First-principles data

formula	space group	theory	result
tetragonal PdCo₉V₂	P4/mmm	r²SCAN	interband ε2 (3 eV) 22; interband ε2 (5 eV) 5.9
Mg3Pt12Sb	P4/mmm	r²SCAN	interband ε2 (3 eV) 17; interband ε2 (5 eV) 6.2
orthorhombic Sn₂Pt₃Rh	Pmc2₁	r²SCAN	interband ε2 (3 eV) 12; interband ε2 (5 eV) 8.6
Sr2Cu3ZnSb4	P-4m2	r²SCAN	interband ε2 (0.5 eV) 20; interband ε2 (0.75 eV) 9.3; interband ε2 (1 eV) 6.7; interband ε2 (1.25 eV) 6.7; interband ε2 (1.5 eV) 6.9; interband ε2 (2 eV) 11